r2SCAN with HSE06 band edges run on NaRhZrO4 (#74), rhodium antisite on the sodium site (Rh_Na), growth conditions giving the lowest defect formation energy (remark: further charges may be stable) finished: E_form (EF at midgap) = 2.05 eV
r2SCAN+rVV10 with HSE06 band edges run on In2Se3 (Cc), O on Se's site, site 4a at 0.14 0.27 0.9, in the growth that favours it most finished: E_form (EF at midgap) = 0.95 eV